MnFePt6 (P4/mmm) was studied in r2SCAN, where its unit-cell volume equals 118.7 Å³ and its number of atoms in the cell equals 8. Within PBEsol, Hf₃TiB₄N₂ (P6̄m2) is found to have a unit-cell volume of 100.0 Å³ and a number of formula units Z of 1. Cd₄O₂SeS (I4̄) was studied in MACE-MPA-0 (machine-learned potential), where its unit-cell volume equals 345.2 Å³, its number of formula units Z equals 2 and its volume per atom equals 21.58 Å³. Within r2SCAN, BiMn6O8 (Fm-3m) is found to have a unit-cell volume (Z = 4) of 721.8 Å³. AcLaTl₂Te₃Se (C2/m) was studied in r2SCAN, where its unit-cell volume equals 1223 Å³ and its number of formula units Z equals 4. MgBeS₂ (magnesium beryllium sulfide) (Pmn2₁) was studied in r²SCAN+rVV10, where its unit-cell volume equals 1167 Å³, its number of formula units Z equals 18 and its volume per atom equals 16.21 Å³. ScSe (scandium selenide) (P6₃/mmc) was studied in r²SCAN-L, where its unit-cell volume equals 82.50 Å³, its number of formula units Z equals 2 and its volume per atom equals 20.63 Å³. La₃Nb₂Ge₂ (lanthanum niobium germanide) (Pmma) was studied in r2SCAN, where its unit-cell volume (14 atoms) equals 366.5 Å³. CsAg₂RhF₆ (cesium silver rhodium fluoride) (R3̄) was studied in PET-MAD-S 1.6+D3(BJ) (machine-learned potential), where its unit-cell volume (hexagonal axes, 30 atoms) equals 523.2 Å³ and its volume per atom equals 17.44 Å³. Within PBE, LaMgZn₂ intermetallic (Fm3̄m) is found to have a unit-cell volume of 357.9 Å³ and a number of formula units Z of 4. Within r2SCAN, Ce₃Ni₇Al₁₃Ge₆ (cerium nickel aluminum germanide) (R3m) is found to have a unit-cell volume (hexagonal axes) of 1477 Å³, a number of formula units Z of 3 and a volume per atom of 16.98 Å³. HfSi₃ (hafnium silicide) (Cmmm) was studied in r2SCAN, where its unit-cell volume (Z = 4) equals 258.1 Å³. Within r2SCAN, Ca₂Pd₃Sb₂ (calcium palladium antimonide) (C2/m) is found to have a unit-cell volume of 304.5 Å³ and a number of formula units Z of 2. La₂Rh₃PtSn₄ intermetallic (P4̄m2) was studied in r2SCAN, where its unit-cell volume (Z = 1) equals 220.9 Å³. CuCoNi intermetallic (I4mm) was studied in SevenNet-l3i5 (machine-learned potential), where its unit-cell volume equals 66.82 Å³ and its number of formula units Z equals 2. LaZr intermetallic (Pbcm) was studied in r2SCAN, where its unit-cell volume (8 atoms) equals 246.6 Å³. Within PBEsol, CaWO₃ (calcium tungsten oxide) (Imma) is found to have a unit-cell volume of 237.1 Å³ and a number of formula units Z of 4. Within PET-OMAD-S (machine-learned potential), Zr₂Ta₂Rh intermetallic (I4/mmm) is found to have a unit-cell volume (Z = 2) of 181.8 Å³. Within PBEsol, Cs₂AgYBr₆ (cesium silver yttrium bromide) (Fm3̄m) is found to have a unit-cell volume (40 atoms) of 1366 Å³. Ca₄AgPd₃Zn₂ intermetallic (C2) was studied in AM05, where its unit-cell volume equals 424.8 Å³ and its number of formula units Z equals 2. Within PET-OMAD-S (machine-learned potential), Hg₂GeSiAs₄ (Fmm2) is found to have a unit-cell volume of 790.0 Å³, a number of formula units Z of 4 and a volume per atom of 24.69 Å³. AlB₅N₆ (P3m1) was studied in PBEsol, where its unit-cell volume equals 79.32 Å³ and its number of atoms in the cell equals 12. Within LDA, Ba₃PbO₄ (barium lead oxide) (Cmmm) is found to have a unit-cell volume (16 atoms) of 307.0 Å³. Within HSE06, B₂Al₅P₇ (R3m) is found to have a unit-cell volume (hexagonal axes) of 752.3 Å³ and a number of formula units Z of 3.